According to r2SCAN, Ni$_{2}$SnZr$_{2}$ (space group P4$_{2}$/mnm) has a S$_{vib}$(50 K) of 14.0 J/(mol K), a S$_{vib}$(100 K) of 55.5 J/(mol K), a S$_{vib}$(200 K) of 124.5 J/(mol K), a S$_{vib}$(298 K) of 171.0 J/(mol K), a S$_{vib}$(600 K) of 256.0 J/(mol K) and a S$_{vib}$(1000 K) of 319.0 J/(mol K).
At the r2SCAN level, Y2PtAs2 (space group P63mc) shows a distance to the convex hull of 32 meV/atom, an E$_{coh}$ of 5.45 eV/atom, a total density of states (TDOS) at E$_{F}$ of 0.14 per eV per atom, a bare electronic specific heat coefficient γ of 1.70 mJ/(mol K²), a mass per unit volume of 7.82 g/cc and a spin-orbit-corrected formation energy per atom of -1.511 eV/atom.
At the r2SCAN level, GaIr$_{4}$Zn$_{2}$Zr (space group P4/mmm) shows a distance to the convex hull of 10 meV/atom, an E$_{coh}$ of 5.59 eV/atom, a total density of states (TDOS) at E$_{F}$ of 0.18 per eV per atom, a bare electronic specific heat coefficient γ of 3.36 mJ/(mol K²), a mass per unit volume of 15.08 g/cc and a spin-orbit-corrected formation energy per atom of -0.566 eV/atom.
According to r2SCAN, Ni$_{2}$Pt$_{6}$Ta (space group C2/m) has a distance to the convex hull of 50 meV/atom, an E$_{coh}$ of 6.08 eV/atom, a total density of states (TDOS) at E$_{F}$ of 0.84 per eV per atom, a bare electronic specific heat coefficient γ of 17.73 mJ/(mol K²), a mass per unit volume of 18.75 g/cc and a spin-orbit-corrected formation energy per atom of -0.364 eV/atom.